Computed values

At the Hartree-Fock level, CaO5V2 (#63) shows a volume of the conventional unit cell (Z = 4) of 470.5 Å³ and a volume per atom of 14.70 Å³.
According to DFT (PBEsol), C9Si3Sn4 (#156) has a volume of the conventional unit cell (Z = 1) of 205.7 Å³ and a volume per atom of 12.86 Å³.